Calculated properties

PBEsol+DMFT run on Ti4NbCo (space group P4/mmm), +2.25% shear, axes [001] and [100] finished: linear specific heat coefficient γ = 20.634 mJ/(mol K²)
PBEsol+DMFT run on Cr2Ir5Au (space group I4/mmm) finished: linear specific heat coefficient γ = 77.456 mJ/(mol K²)
PBEsol+DMFT run on CoNiC2 (space group Pm) finished: linear specific heat coefficient γ = 10.396 mJ/(mol K²)
PBEsol+DMFT run on CoNi3Pt2 (space group P3m1) finished: linear specific heat coefficient γ = 85.56 mJ/(mol K²)
PBEsol+DMFT run on WRu (space group Pm-3m) finished: linear specific heat coefficient γ = 14.778 mJ/(mol K²)
PBEsol+DMFT run on RhAgCu5Al (space group Pmm2), +1.12% shear, axes [010] and [001] finished: linear specific heat coefficient γ = 7.888 mJ/(mol K²)
PBEsol+DMFT run on ZrCrSi4C6 (space group Pmm2) finished: linear specific heat coefficient γ = 9.66 mJ/(mol K²)
PBEsol+DMFT run on Ni2AgIn2, (0001) film, about 10 Å thick (on the ordered crystal's own axes), with Al for the outermost In finished: linear specific heat coefficient γ = 7.510 mJ/(mol K²)
PBEsol+DMFT run on Ba2IrCuO6 (space group I4/m), biaxial ε_∥ = +2%, (100) plane finished: linear specific heat coefficient γ = 37.16 mJ/(mol K²)
PBEsol+DMFT run on LaPdGaAl2, (100) thin film, thickness ≈ 9 Å, indexed as {100} in the underlying tetragonal cell, In substituted for the outermost Al finished: linear specific heat coefficient γ = 8.415 mJ/(mol K²)
PBEsol+DMFT run on HfFeIrIn (space group F-43m) finished: linear specific heat coefficient γ = 2.764 mJ/(mol K²)
PBEsol+DMFT run on Ta8Rh (space group I4/mmm) finished: linear specific heat coefficient γ = 18.648 mJ/(mol K²)
PBEsol+DMFT run on V2Sn (space group I4/mmm), under 9 GPa pressure finished: linear specific heat coefficient γ = 6.618 mJ/(mol K²)
PBEsol+DMFT run on KNi2TeSe (space group Cmcm) finished: linear specific heat coefficient γ = 15.725 mJ/(mol K²)
PBEsol+DMFT run on W3Ru (space group Pm-3n) finished: linear specific heat coefficient γ = 11.200 mJ/(mol K²)
PBEsol+DMFT run on Fe2Co2SiGe (space group Pmn21) finished: linear specific heat coefficient γ = 119.10 mJ/(mol K²)
PBEsol+DMFT run on RuIr (space group Pmma) finished: linear specific heat coefficient γ = 4.512 mJ/(mol K²)
PBEsol+DMFT run on beta1-Ni3Si finished: linear specific heat coefficient γ = 7.152 mJ/(mol K²)
PBEsol+DMFT run on Zr2VTe6 (space group C2/m), two-dimensional crystal, 1-layer slab finished: linear specific heat coefficient γ = 61.605 mJ/(mol K²)
PBEsol+DMFT run on Ni7GaAs2 (space group I4/mmm) finished: linear specific heat coefficient γ = 12.58 mJ/(mol K²)
PBEsol+DMFT run on CuCN2 (space group R-3m), -4.5% strain applied along the [0001] axis finished: linear specific heat coefficient γ = 4.208 mJ/(mol K²)
PBEsol+DMFT run on TiZr5N6 (space group P4/mmm) finished: linear specific heat coefficient γ = 10.76 mJ/(mol K²)
PBEsol+DMFT run on Zr3NbAl2C2 (space group P3m1) finished: linear specific heat coefficient γ = 6.896 mJ/(mol K²)
PBEsol+DMFT run on Ni2PtAg3Bi6 (space group R-3) finished: linear specific heat coefficient γ = 12.49 mJ/(mol K²)